formula	symmetry	system	functional	result
As4BaMg5	#164	interstitial hydrogen (H(i))	r2SCAN with HSE06 band edges	charge-state transition level (+/−) referenced to the VBM 0.55 eV; charge-state transition level (+/−) under the CBM 0.83 eV
Cu2FePd3	#123	-	r²SCAN	Fermi-level DOS projected onto Fe 3d orbitals (per eV per Fe atom) 0.98; Fermi-level DOS projected onto Pd 4d orbitals (per eV per Pd atom) 0.21; Fermi-level DOS projected onto Cu 3d orbitals (per eV per Cu atom) 0.11
Co5Mn2	#12	in the unit cell of Co5Pd2	PBEsol+DMFT	largest screened d-shell local moment in the paramagnetic phase 3.048 μ_B; largest instantaneous d-shell magnetic moment 3.362 μ_B
ZnAlBS4	I-4	-	r²SCAN	largest ωLO among the polar modes 681 cm-1
Al4Ni2ZnZr	#139	-	r²SCAN	Ni NQCC (absolute value) 8.75 MHz; highest Ni NQR frequency 4.37 MHz; electric field gradient Vzz at Zn 5.25 ×10²¹ V/m²; zinc electric field gradient (EFG) asymmetry parameter 0.00; Zn NQCC (absolute value) 15.5 MHz; highest Zn NQR frequency 4.65 MHz
BaCr4S7	#14	-	r²SCAN	E above hull 8 meV per atom; atomisation energy per atom 4.36 eV/atom; mass per unit volume 4.10 g/cm^3
GaO3Sc	#185	-	r²SCAN	E above hull 0.0 meV per atom; atomisation energy per atom 6.05 eV/atom; mass per unit volume 4.97 g/cm^3
AlCoFeSi	#47	-	r²SCAN	mean imaginary dielectric constant ε₂ due to interband transitions at wavelengths of 800 to 2500 nm 18
C9H11N3O2S	P-1	-	r2SCAN+rVV10	electric field gradient Vzz at S 21.2 ×10²¹ V/m²; sulfur electric field gradient (EFG) asymmetry parameter 0.50; S NQCC (absolute value) 35.6 MHz; highest S NQR frequency 18.5 MHz
SrSnO2	Pmmn	-	SevenNet-0 (machine-learned potential)	ΔHf -2.04 eV/atom
CoFeSc	#74	(001) facet	r²SCAN	work function φ 3.55 eV
Cu2CoCl5	Cm	-	r2SCAN+U+rVV10	⟨V_Bader⟩(Cu) 13.0 Å3; ⟨V_Bader⟩(Co) 11.0 Å3; ⟨V_Bader⟩(Cl) 27.0 Å3
Ba3MoO6	#14	-	HSE	electronic dielectric constant 4.20; index of refraction (n) 2.05; birefringence 0.022; below-bandgap Fresnel reflectance 0.118; optical polarizability 20.8 Å³ per formula unit
Cu2S4SnTl2	#72	-	HSE	electronic dielectric constant 7.74; index of refraction (n) 2.78; birefringence 0.053; below-bandgap Fresnel reflectance 0.222; optical polarizability 34.2 Å³ per formula unit
F6Ni3O6Sb4	#217	-	GW (G0W0@r2SCAN)	theoretical smallest direct gap 3.54 eV; theoretical band gap in the presence of spin-orbit coupling 3.51 eV; VBM quasiparticle weight Z 0.69; quasiparticle weight at the conduction band minimum 0.82
As3W2	#11	-	r²SCAN	Fermi-level DOS projected onto W 5d orbitals (per eV per W atom) 0.60; Fermi-level DOS projected onto As 4s orbitals (per eV per As atom) 0.013; Fermi-level DOS projected onto As 4p orbitals (per eV per As atom) 0.16